strontium orthostannate in No. 64 by r²SCAN => unit cell volume (Z = 4) 416.1 Å³
AgAu5Sn2 in No. 139 by PBEsol => conventional cell volume 295.2 Å³, number of atoms in the cell 16
Li2BaGeO4 in No. 121 by SevenNet-l3i5 (machine-learned potential) => volume of the conventional unit cell (16 atoms) 216.7 Å³
Y8ZnP3Te4 in No. 166 by r2SCAN+rVV10 => unit cell volume (hexagonal axes, 48 atoms) 1248 Å³, volume per atom 26.01 Å³
MgCdZn2S4 in P3m1 by MACE-MPA-0 (machine-learned potential) => unit cell volume 179.3 Å³, number of formula units Z 1, volume per atom 22.42 Å³
Mn4ZnGaN2 in P-6m2 by PBEsol => cell volume V (8 atoms) 83.70 Å³
C14 HfMn2 by rev-vdW-DF2 => cell volume V (12 atoms) 165.2 Å³
La2NiCu in No. 38 by PBEsol => cell volume 182.7 Å³, number of formula units Z 2
CrFe2Ni5 in I4/mmm by r²SCAN (remark: doubtful: it relaxed to a cell whose proportions differ from the given one's by over 8%) => unit cell volume (Z = 2) 182.7 Å³
LaMnSbN in No. 129 by r2SCAN+rVV10 => unit cell volume (Z = 2) 176.6 Å³, volume per atom 22.08 Å³
LuCoIrGe2 in I-4m2 by rMS-RPBEl => volume of the conventional unit cell (10 atoms) 161.4 Å³
Pb2HoSbO6 in No. 14 by r²SCAN => volume of the unit cell 285.8 Å³, number of atoms in the cell 20